matlockite-type lead fluoroiodide by r2SCAN+rVV10 → volume of the conventional unit cell 157.8 Å³, number of formula units Z 2